First-principles data

Gd₃InO₆ in Ia-3
functional: derived from displacements and Berry phases for the dielectric response (r2SCAN+rVV10)
lowest polar transverse optical phonon frequency ω_TO: 286 1/cm